Computed values

Crystal  Symmetry  Case  Theory  Remark  Result  experimental value
MoMgF5  P2_1/c, #14  -  r²SCAN+U  -  spin splitting between the valence band edges 2.90 eV; CBM offset between the two spin channels 0.47 eV  -
Cu7Ag3 (110) surface  Pmmm, #47  8.1 Å film  r2SCAN  -  average nearest-neighbor distance ⟨dNN⟩ 2.505 Å; shortest interatomic distance 2.394 Å  -
BiCaSr2N  P4/mmm, #123  -  r²SCAN and r²SCAN+rVV10  -  ion-clamped dielectric constant 9.88; lattice contribution to the permittivity ε_latt 18.4; real part of the refractive index 3.14; birefringence Δn 0.215; below-bandgap Fresnel reflectance 0.268; αel 23.6 Å³ per formula unit  -
MgZr6N  P-1  -  r2SCAN  -  (ρλ)_max (worst transport axis) 36.1 ×10⁻¹⁶ Ω m²  -
Ca2Rh5Ge4  Fmmm  -  r2SCAN  -  width of the hyperbolic region 0.00 eV; mean imaginary dielectric constant ε₂ due to interband transitions at wavelengths of 800 to 2500 nm 31  -
rock salt AgCl  Fm-3m, #225  -  rev-vdW-DF2  -  C33 70.4 GPa; C44 5.0 GPa; C66 5.0 GPa  C44 6.24 GPa (NaCl type, single crystal, 300 K)
beta-Mo2ZrO8  -  -  r2SCAN  -  magnetic moment 0.00 Bohr magnetons per atom  -
BaCo10As6  Pnma  -  r2SCAN  -  ΔHf -0.22 eV per atom  -
LaZn(100) on an AgYTe2(001) substrate  -  -  r²SCAN+rVV10  -  shortest film–substrate distance 3.25 Å; dipole-induced potential shift at the interface -0.81 eV  -
CdGdKTe3  Cmcm, #63  -  r²SCAN+rVV10  -  magnetic moment 0.00 Bohr magnetons per atom  -
AlCuNiTa  F-43m, #216  -  WC  -  lowest Γ-point phonon frequency excluding acoustic modes (imaginary reported as negative) 143.6 cm^-1  -
CoMnZrHf  F-43m, #216  -  r2SCAN  -  unscreened Drude plasma frequency ħω_p 3.48 eV; lowest plasmon energy 18.68 eV; solar-weighted absorptance of an optically thick sample 44 %; visible light transmittance of a 10 nm film 21 %; mean imaginary dielectric constant ε₂ due to interband transitions at wavelengths of 800 to 2500 nm 39  -
Al4TaHf  F-43m, #216  Ti substitutional on Hf, 1 in 4  MS0  -  reflectance R at λ = 589 nm 54.84 %; refractive index n (λ = 589 nm) 4.149; k at 589 nm 3.200; refractive index n (λ = 193 nm) 1.405; k at 193 nm 2.856  -
GeSi11  C222, #21  Bi substitutional on Ge, 1 in 4  MGGAC  -  theoretical maximum gap around the Fermi energy 1.071 eV; theoretical energy gap between occupied and unoccupied states 0.000 eV  -
ordered Hf0.5Zr0.5O2  Pc, #7  Al–Sc defect pair (Al_Zr–Sc_Hf), an ordered alloy  HSE06  Al_Zr–Sc_Hf can rearrange into a lower defect  metastable (2−/1−) level relative to the valence band maximum 1.29 eV; metastable (2−/1−) level's depth below the conduction band minimum 4.29 eV  -
NiCoTi4  P4/mmm, #123  -  r²SCAN + spin-orbit coupling  -  orbital moment per Ni atom (M ∥ c) 0.003 μ_B; local orbital moment on Co for spin quantisation along the a axis 0.037 μ_B; local orbital moment on Ni for spin quantisation along the a axis 0.004 μ_B  -
UPb3Na2Se6  C2/m, #12  -  r²SCAN+rVV10  -  shortest U–Se distance 2.83 Å; shortest Pb–Se distance 2.98 Å; shortest Na–Se distance 3.00 Å  -
CaY8MgSi6O26  P3  -  r2SCAN  -  theoretical density 4.48 g/cm3; energy above the lowest-energy combination of other phases 10 meV atom⁻¹; cohesive energy of the solid 6.84 eV per atom  -
Zn2Cu3  R-3m, #166  -  r2SCAN  -  free-carrier plasma frequency 8.83 eV; Fermi-surface rms average of vF 11.7 ×10⁵ m/s; electrical resistivity times electron MFP 7.61 ×10⁻¹⁶ Ω m²; ħω_p,min 8.72 eV; plasma frequency along the direction where it is highest 9.04 eV; ρλ along the most favorable axis 7.45 ×10⁻¹⁶ Ω m²  -
Na2Ni(SeO4)2·2H2O  P-1  -  r²SCAN+U  -  number of 3d electrons per nickel atom in filled states 8.2; occupied Ni 3d band center relative to the valence band maximum -1.94 eV; number of 1s electrons per hydrogen atom in filled states 0.4; occupied H 1s band center relative to the valence band maximum -7.08 eV; number of 4p electrons per selenium atom in filled states 1.4; occupied Se 4p band center relative to the valence band maximum -5.36 eV  -
In2BaO4  P2_1/m, #11  n-type carriers  r²SCAN + spin-orbit coupling  -  thermopower S with 1e+18 carriers/cm³ at 900 K -500 μV K⁻¹; thermopower S with 1e+19 carriers/cm³ at 900 K -304 μV K⁻¹; thermopower S with 1e+20 carriers/cm³ at 900 K -130 μV K⁻¹  -
LaYIrO6  P-31c  -  r2SCAN  -  elastic stiffness constant C11 226 GPa; elastic stiffness constant C12 123 GPa; elastic stiffness constant C13 98.2 GPa; elastic stiffness constant C33 126 GPa; elastic stiffness constant C44 56.8 GPa; elastic stiffness constant C15 11.7 GPa  -
Au7PdBa2  P-4m2, #115  -  r2SCAN  -  orbital-resolved DOS at EF for Ba 5d (eV⁻¹ per Ba atom) 0.18; orbital-resolved DOS at EF for Pd 4d (eV⁻¹ per Pd atom) 0.21; orbital-resolved DOS at EF for Au 5d (eV⁻¹ per Au atom) 0.050  -
Ni4MgCa2Ge3  P-4m2, #115  -  r2SCAN  -  average Ca Bader charge 1.39 e; average Mg Bader charge 1.49 e; average Ni Bader charge -0.66 e; average Ge Bader charge -0.55 e  -